chalcopyrite BeGeN2
functional: HSE03
unit-cell volume (16 atoms): 146.2 Å³

intermetallic Fe3CoPt3Ni5 (Pmmm)
functional: EAM (force field)
unit-cell volume: 141.8 Å³
number of atoms in the cell: 12

Nb2S2F (I4/mmm)
functional: PBE
unit-cell volume (Z = 2): 154.9 Å³

RbAgBr3 (I4/m)
functional: BEEF-vdW
unit-cell volume (20 atoms): 684.8 Å³

La2AlSi (lanthanum aluminum silicide) (Pmc21)
functional: r²SCAN
unit-cell volume: 220.7 Å³
number of formula units Z: 2

intermetallic Y3Pt2NiGa3 (P-62m)
functional: PBEsol
unit-cell volume: 166.5 Å³
number of atoms in the cell: 9

intermetallic MgYNiCu (F-43m)
functional: SCAN
unit-cell volume (Z = 4): 274.7 Å³

intermetallic NbMnIrAl (F-43m)
functional: r²SCAN
unit-cell volume: 225.6 Å³
number of formula units Z: 4